Computed values

crystal; space group; case; theory; result
FeMoTa6; I4/mmm, no. 139; -; r²SCAN; total DOS at the Fermi energy calculated with SOC 0.71 per eV per atom
2H-CuO2Sc(21-30) surface; -; outermost layer CuO2, subsurface 2 Sc; r²SCAN; surface energy 1.11 J m⁻²
AgRhS4Sn; Imma, no. 74; -; r²SCAN; average LO phonon energy 25 meV
BiFO; Pnma, no. 62; -; r²SCAN; energy offset between the first and second valence bands 0.00 eV
C30H26Co3O16; P-1; -; r2SCAN+rVV10; "energy above hull (E_hull) 168 meV atom⁻¹; E_coh 5.19 eV atom⁻¹; calculated density 1.81 g/cc"
CaNi5Sn; Pnma; -; r²SCAN; "mean Bader atomic volume of calcium 12.0 Å^3; mean Bader atomic volume of nickel 13.4 Å^3; mean Bader atomic volume of tin 19.4 Å^3"
MgO2H2(0001) on top of cubic GaN(110), coincidence cell 3; -; -; r2SCAN+rVV10; "work of separation (WoS) 0.835 J m⁻²; minimum atom–atom distance between film and substrate 1.52 Å; interfacial dipole energy -3.10 eV"
BaIn2LaMg2; P-3m1, no. 164; -; r²SCAN; "intraband plasma frequency 2.48 eV; Fermi velocity vF (rms) 4.41 ×10⁵ m/s; ρλ 36.6 ×10⁻¹⁶ Ω m²; lowest free-carrier plasma energy 1.41 eV; maximum plasma frequency 2.87 eV; resistivity scaling figure of merit ρλ for the best axis 27.6 ×10⁻¹⁶ Ω m²"
KCeVO5; C2/c; -; r²SCAN; "energy above hull (E_hull) 42 meV atom⁻¹; E_coh 5.90 eV atom⁻¹; calculated density 3.87 g/cc"
Fe5O8Zn; I-4m2, no. 119; -; r2SCAN+U; "mean Bader atomic volume of zinc 10.9 Å^3; mean Bader atomic volume of iron 8.3 Å^3; mean Bader atomic volume of oxygen 12.5 Å^3"
InS5SbSr2; Cmc21, no. 36; -; r2SCAN and r2SCAN+rVV10; maximum electronic contribution to the Pockels coefficient 0.64 pm/V
IrRh2Sr; R-3m, no. 166; -; r²SCAN; "mean Bader charge on strontium atoms 1.34 e; mean Bader charge on rhodium atoms -0.40 e; mean Bader charge on iridium atoms -0.53 e"
C16H12Br2F2S2; P-1, no. 2; -; r2SCAN+rVV10; energy offset between the first and second valence bands 0.00 eV
Ba2Co(AsO4)2; P-1; -; r2SCAN+U; bulk modulus K 58 GPa
AgCaGe2Zn; I-4m2, no. 119; -; r²SCAN; "mean Bader charge on calcium atoms 1.43 e; mean Bader charge on silver atoms -0.32 e; mean Bader charge on zinc atoms 0.21 e; mean Bader charge on germanium atoms -0.66 e"
Ba2CoO8P2; P21/c, no. 14; -; r2SCAN+U; "∂Eg/∂p -3.0 meV/GPa; calculated slope of Eg versus the natural logarithm of volume 0.23 eV; calculated volume deformation potential of the minimum direct band gap 0.23 eV; log-log slope of magnetic moment versus volume 0.00; bulk modulus (K) 76.3 GPa"